Computed values

We ran DFT-PBEsol on N2 Ti1 V1 (space group R-3m, #166) and found that its density is 5.95 g/cm³, its energy above competing phases is 99 meV/atom and its states at Fermi level is 0.54 per eV per atom.
We ran PET-MAD-S 1.6 (machine-learned potential) on Al2 S2 Te1 (space group I4_1md, #109) and found that its elastic constant C44 is 25.15 GPa, its Poisson's ratio (Hill average) is 0.201, its longitudinal speed of sound in a polycrystal is 4.480 km/s, its transverse speed of sound in a polycrystal is 2.741 km/s and its elastic Debye temperature is 305.1 K.
When a magnesium-for-erbium substitution in Er1 H2 K3 O10 Si3 (space group Pnma, #62) (optimal growth conditions for forming the defect) is calculated with r2SCAN with HSE06 band edges (remark: further charges may be stable), the formation energy with Fermi level at valence band top (charge 0) is 1.03 eV and the formation energy with Fermi level at valence band top (charge -1) is 3.21 eV.
When I4/mmm barium orthoplumbate (001) on Fd-3m germanium(100) is calculated with r2SCAN+rVV10, the work of separation is 1.34 J/m², the shortest distance across is 1.78 Å and the interface dipole is -2.20 eV.